DFT results

| compound | space group | case | functional | remark | result |
|---|---|---|---|---|---|
| Zr2Rh5Si3 | Cmc21 | - | DFT (r2SCAN) | - | formation energy relative to the convex hull 48 meV atom⁻¹; E<sub>coh</sub> per atom 6.26 eV/atom; density of states at the Fermi level 0.46 per eV per atom; Sommerfeld parameter γ from the bare DOS at E<sub>F</sub> 10.9 mJ/(mol K²); density 8.69 g/cm³ |
| In<sub>2</sub>Sc<sub>2</sub>Y<sub>2</sub>O | I4/mmm | - | DFT (r2SCAN) | - | formation energy relative to the convex hull 0.0 meV atom⁻¹; E<sub>coh</sub> per atom 4.79 eV/atom; density of states at the Fermi level 0.17 per eV per atom; Sommerfeld parameter γ from the bare DOS at E<sub>F</sub> 2.87 mJ/(mol K²); density 5.44 g/cm³ |
| Cr<sub>6</sub>Fe<sub>7</sub> | R-3m | - | PBEsol+DMFT | - | Sommerfeld coefficient γ 76.99 mJ/(mol K²) |
| V<sub>2</sub>TiTe<sub>6</sub> | P-1 | - | r2SCAN+rVV10 | - | formation energy relative to the convex hull 69 meV atom⁻¹; E<sub>coh</sub> per atom 3.88 eV/atom; density of states at the Fermi level 0.32 per eV per atom; Sommerfeld parameter γ from the bare DOS at E<sub>F</sub> 6.75 mJ/(mol K²); density 6.23 g/cm³; formation energy per atom including spin-orbit coupling -0.570 eV/atom |
| Ni<sub>45</sub>Hf<sub>31</sub>P<sub>24</sub> amorphous alloy | - | - | DFT (r2SCAN) | a learned potential made the glass | density of states at the Fermi level 0.50 per eV per atom; unrenormalized Sommerfeld coefficient γ 1.4 ×10⁻⁴ k_B/K per atom |
| Zn<sub>2</sub>SiO<sub>5</sub> | Imm2 | - | DFT (r2SCAN) | - | phonon entropy S<sub>ph</sub>(50 K) 12.0 J/(mol K); phonon entropy S<sub>ph</sub>(100 K) 41.6 J/(mol K); phonon entropy S<sub>ph</sub>(200 K) 101.6 J/(mol K); phonon entropy S<sub>ph</sub>(298 K) 152.0 J/(mol K); phonon entropy S<sub>ph</sub>(600 K) 264.8 J/(mol K); phonon entropy S<sub>ph</sub>(1000 K) 359.2 J/(mol K) |
| Pt<sub>2</sub>Mg<sub>3</sub>Y | C2/m | - | DFT (r2SCAN) | - | formation energy relative to the convex hull 74 meV atom⁻¹; E<sub>coh</sub> per atom 4.24 eV/atom; density of states at the Fermi level 0.44 per eV per atom; Sommerfeld parameter γ from the bare DOS at E<sub>F</sub> 6.18 mJ/(mol K²); density 7.42 g/cm³; formation energy per atom including spin-orbit coupling -0.781 eV/atom |
| La<sub>6</sub>As<sub>2</sub>PS<sub>3</sub> | C2/m | - | r2SCAN+rVV10 | - | formation energy relative to the convex hull 4 meV atom⁻¹; E<sub>coh</sub> per atom 5.87 eV/atom; density of states at the Fermi level 0.36 per eV per atom; Sommerfeld parameter γ from the bare DOS at E<sub>F</sub> 10.2 mJ/(mol K²); density 5.68 g/cm³ |
| BaGa2O4 | Cmc21 | - | DFT (r2SCAN) | - | phonon entropy S<sub>ph</sub>(50 K) 15.4 J/(mol K); phonon entropy S<sub>ph</sub>(100 K) 49.7 J/(mol K); phonon entropy S<sub>ph</sub>(200 K) 112.7 J/(mol K); phonon entropy S<sub>ph</sub>(298 K) 162.4 J/(mol K); phonon entropy S<sub>ph</sub>(600 K) 268.1 J/(mol K); phonon entropy S<sub>ph</sub>(1000 K) 353.5 J/(mol K) |
| Sc<sub>6</sub>P<sub>2</sub>Te<sub>3</sub>S | C2/m | - | DFT (r2SCAN) | - | formation energy relative to the convex hull 37 meV atom⁻¹; E<sub>coh</sub> per atom 5.02 eV/atom; density of states at the Fermi level 0.48 per eV per atom; Sommerfeld parameter γ from the bare DOS at E<sub>F</sub> 13.4 mJ/(mol K²); density 4.76 g/cm³; formation energy per atom including spin-orbit coupling -1.622 eV/atom |
| Mn<sub>5</sub>Sb<sub>2</sub> | Ibam | - | DFT (r2SCAN) | - | formation energy relative to the convex hull 53 meV atom⁻¹; E<sub>coh</sub> per atom 3.13 eV/atom; density of states at the Fermi level 0.40 per eV per atom; Sommerfeld parameter γ from the bare DOS at E<sub>F</sub> 6.65 mJ/(mol K²); density 7.34 g/cm³; formation energy per atom including spin-orbit coupling -0.093 eV/atom |
| PtPdAgIn | Pmmm | - | PBEsol+DMFT | - | Sommerfeld coefficient γ 2.116 mJ/(mol K²) |
| AlAu<sub>2</sub>CaSi | I-4m2 | - | DFT (r2SCAN) | - | formation energy relative to the convex hull 69 meV atom⁻¹; E<sub>coh</sub> per atom 4.00 eV/atom; density of states at the Fermi level 0.36 per eV per atom; Sommerfeld parameter γ from the bare DOS at E<sub>F</sub> 4.25 mJ/(mol K²); density 8.26 g/cm³; formation energy per atom including spin-orbit coupling -0.593 eV/atom |
| MgBaSi | P4/nmm | - | r2SCAN, quasi-harmonic to first order, at constant pressure, with the electrons' part, if any | - | C<sub>P</sub> (r²SCAN, T = 300 K) 71.7 J/(mol K) |
| AuAl IMC | - | - | DFT (r2SCAN) | - | relative volume change upon formation from the pure elements 2.63 %; formation enthalpy ΔH<sub>f</sub> -78.0 kJ/mol; energy relative to the lowest-energy decomposition products -0.76 kJ/mol |
| CsBC<sub>3</sub>BrF<sub>9</sub> | P2<sub>1</sub>3 | - | DFT (r2SCAN) | - | C<sub>v</sub>(50 K) 98 J/(mol K); C<sub>v</sub>(100 K) 144 J/(mol K); C<sub>v</sub>(200 K) 204 J/(mol K); C<sub>v</sub>(298 K) 248 J/(mol K); C<sub>v</sub>(600 K) 321 J/(mol K); C<sub>v</sub>(1000 K) 351 J/(mol K) |
| La2Cu5Zn | Cmcm | - | DFT (r2SCAN) | - | formation energy relative to the convex hull 48 meV atom⁻¹; E<sub>coh</sub> per atom 3.76 eV/atom; density of states at the Fermi level 0.55 per eV per atom; Sommerfeld parameter γ from the bare DOS at E<sub>F</sub> 10.32 mJ/(mol K²); density 7.39 g/cm³ |
| MoV<sub>3</sub>S<sub>5</sub>Se<sub>3</sub> | P3m1 | - | PBEsol+DMFT | - | Sommerfeld coefficient γ 40.78 mJ/(mol K²) |
| RuWO4 | Cmmm | - | PBEsol+DMFT | - | Sommerfeld coefficient γ 9.666 mJ/(mol K²) |
| ordered Mg<sub>0.25</sub>Hg<sub>0.75</sub>O | C2 | - | PET-MAD, harmonic, on a structure that the potential relaxed and DFT didn't | - | ω<sub>upper</sub>/ω<sub>lower</sub> of the lowest phonon gap (MLIP, 1 if none) 1; vibrational zero-point energy calculated with a machine learning force field 50.8 meV atom⁻¹; S<sub>vib</sub> (298 K, MLIP) 59.0 J/(mol K) |
| NiMg<sub>2</sub>LaSr | P4/mmm | - | DFT (r2SCAN) | - | formation energy relative to the convex hull 44 meV atom⁻¹; E<sub>coh</sub> per atom 2.89 eV/atom; density of states at the Fermi level 0.48 per eV per atom; Sommerfeld parameter γ from the bare DOS at E<sub>F</sub> 5.65 mJ/(mol K²); density 3.90 g/cm³ |
| RuSr<sub>2</sub>S<sub>4</sub> | I4/mmm | - | PBEsol+DMFT | - | Sommerfeld coefficient γ 13.916 mJ/(mol K²) |
| GaAg<sub>4</sub>Mg<sub>3</sub> | I4/mmm | - | DFT (r2SCAN) | - | formation energy relative to the convex hull 5 meV atom⁻¹; E<sub>coh</sub> per atom 2.60 eV/atom; density of states at the Fermi level 0.20 per eV per atom; Sommerfeld parameter γ from the bare DOS at E<sub>F</sub> 3.84 mJ/(mol K²); density 6.81 g/cm³ |
| RhReHf<sub>2</sub> | P4/mmm | - | PBEsol+DMFT | - | Sommerfeld coefficient γ 3.060 mJ/(mol K²) |
| YMnC2 | Amm2 | - | DFT (r2SCAN) | - | formation energy relative to the convex hull 0.0 meV atom⁻¹; E<sub>coh</sub> per atom 6.00 eV/atom; density of states at the Fermi level 0.30 per eV per atom; Sommerfeld parameter γ from the bare DOS at E<sub>F</sub> 2.80 mJ/(mol K²); density 5.45 g/cm³ |
| CoAl6Ge2 | P-6 | -4.5% uniaxial strain along [11-20] | PBEsol+DMFT | - | Sommerfeld coefficient γ 8.640 mJ/(mol K²) |
| IrCs<sub>2</sub>I<sub>2</sub>Br<sub>4</sub> | I4/mmm | - | r2SCAN+rVV10 | - | formation energy relative to the convex hull 21 meV atom⁻¹; E<sub>coh</sub> per atom 3.07 eV/atom; density of states at the Fermi level 0.57 per eV per atom; Sommerfeld parameter γ from the bare DOS at E<sub>F</sub> 12.15 mJ/(mol K²); density 5.49 g/cm³; formation energy per atom including spin-orbit coupling -1.083 eV/atom |
| SrLa5Au6 | Cmmm | - | DFT (r2SCAN) | - | formation energy relative to the convex hull 54 meV atom⁻¹; E<sub>coh</sub> per atom 4.33 eV/atom; density of states at the Fermi level 0.75 per eV per atom; Sommerfeld parameter γ from the bare DOS at E<sub>F</sub> 21.2 mJ/(mol K²); density 10.08 g/cm³; formation energy per atom including spin-orbit coupling -0.848 eV/atom |
| Mg<sub>5</sub>Sc<sub>3</sub> | Im-3m | - | DFT (r2SCAN) | - | formation energy relative to the convex hull 1 meV atom⁻¹; E<sub>coh</sub> per atom 2.61 eV/atom; density of states at the Fermi level 0.67 per eV per atom; Sommerfeld parameter γ from the bare DOS at E<sub>F</sub> 12.64 mJ/(mol K²); density 2.30 g/cm³ |
| CuPt<sub>2</sub> | Cmcm | - | DFT (r2SCAN) | - | formation energy relative to the convex hull 27 meV atom⁻¹; E<sub>coh</sub> per atom 5.21 eV/atom; density of states at the Fermi level 0.66 per eV per atom; Sommerfeld parameter γ from the bare DOS at E<sub>F</sub> 4.68 mJ/(mol K²); density 17.74 g/cm³; formation energy per atom including spin-orbit coupling -0.117 eV/atom |
| Ir<sub>2</sub>BaGeP | I4mm | - | DFT (r2SCAN) | - | formation energy relative to the convex hull 0.0 meV atom⁻¹; E<sub>coh</sub> per atom 5.59 eV/atom; density of states at the Fermi level 0.36 per eV per atom; Sommerfeld parameter γ from the bare DOS at E<sub>F</sub> 4.30 mJ/(mol K²); density 9.90 g/cm³; formation energy per atom including spin-orbit coupling -0.857 eV/atom |
| Ni<sub>5</sub>Co | Cmmm | - | PBEsol+DMFT | - | Sommerfeld coefficient γ 144.72 mJ/(mol K²) |